Simulation summary

TiAgO$_2$F perovskite by optB86b-vdW => mean atomic volume 12 Å^3/atom
Ba2HgWO6 (I-42m) by HSE06 => computed E$_{gap}$ 3.9 eV
NaCl-type barium monotelluride by PBEsol on HSE06 bands + SOC => orientation-averaged electron mobility at room temperature 56.26 cm²/(V s), mean mobility of electrons parallel to the strained plane at room temperature 56.26 cm²/(V s), electron mobility perpendicular to the strained plane at room temperature 56.26 cm²/(V s), μ$_h$ (300 K, directional average) 39.34 cm²/(V s), μ$_h$ (strain-plane average, 300 K) 39.34 cm²/(V s), hole mobility μ$_⊥$ at room temperature (perpendicular to the strain plane) 39.34 cm²/(V s)
RbOH·3H$_2$O (Cm) by r2SCAN+rVV10 => net magnetic moment μ 0.0 μB per atom
HfAuNaF$_6$ (P$\bar{6}$) by r2SCAN => crystal density 7.74 g/cm^3, cohesive energy 4.78 eV atom⁻¹
NbTaLi$_2$O$_6$ (R3), +2% uniaxial deformation along [0001] by AM05 => directionally averaged hole effective mass (harmonic mean) 1.850 m_0
zinc tantalate (P4$_2$/mnm) by r2SCAN => bulk elastic modulus 207 GPa
rock-salt PbSe (Fm-3m) by HSE06 => computed E$_{gap}$ 0.7 eV [expt.: band gap 0.26 eV (NaCl type, at L)]
PtZrGe (F$\bar{4}$3m) by HSE06 => computed direct gap E$_g$^dir 2.47 eV
CuZn (P6$_3$/mmc) by LDA (remark: doubtful) => average Fermi velocity 10.13 10⁵ m/s
InBiTl$_2$S$_4$ (P2/m) by r2SCAN => net magnetic moment μ 0.0 μB per atom
LiVO3 (R3c), gap: own, wavelength: 589, thickness: 500 by r2SCAN => Abbe no. 6.6
cubic zinc(II) selenide, -0.75% (001) biaxial strain by r2SCAN+D3(BJ) => directionally averaged hole effective mass (harmonic mean) 0.282 m_0, elastic strain energy 0.656 meV per atom, avg. in-plane stress (+ = tension) -0.653 GPa [expt.: unstrained ZnSe (F-43m): hole mass 0.6 m_e (density-of-states)]
hcp Mg (P63/mmc), +1% biaxial strain in the (0001) plane by PBE+D3 => wavenumber of the lowest-lying optical phonon at the Brillouin zone centre (negative if imaginary) 126.0 1/cm
ScNbN2 (R-3m) by r2SCAN => mean atomic volume 11 Å^3/atom
Ga$_2$Mg$_2$Li (R$\bar{3}$m), wavelength: 250, thickness: 10 by PBEsol => smallest eigenvalue of the plasma frequency tensor 6.01 eV, E$_p$,mid/E$_p$,max of the three principal plasma energies 1, reflectivity at 250 nm 86 %, plasmonic FOM (−Re ε/Im ε) at 250 nm 4.53, L* 93, CIE a* 0.00